Computed values

Formula, Space group, Case, Theory, Remark, Electron effective mass [m₀]
C4HN5, P21/c, +1.5% uniaxial strain along [100], rVV10, -, 2.66
monoclinic YRuO4, P21/c, -, r²SCAN, -, 1.00
Mg14MnFeO16, Pmmm, -, r²SCAN+U, -, 0.37
FrCoTaO2F4, C2, -, r²SCAN+U, -, 2.10
monoclinic YCrTiO6, Cc, -, r²SCAN+U, -, 13.00
trigonal CsNiRhF6, P312, -, r²SCAN+U, -, 18.00
T′-neodymium cuprate, -, -, r²SCAN, -, 0.81
monoclinic K2ScPuO4, P2/m, -, r²SCAN, -, 4.70
Mg4ZnSSe4, P1, -3% uniaxial strain along [001], BLYP, -, 0.20
monoclinic Na2Hf3ZrN6, Cm, -, optB88-vdW, doubtful, 0.74
monoclinic TiNbO4, P21/c, -, r²SCAN+U, -, 0.90
monoclinic Mn5(TeO3)4Cl2, P21/c, -, r²SCAN+U+rVV10, -, 2.10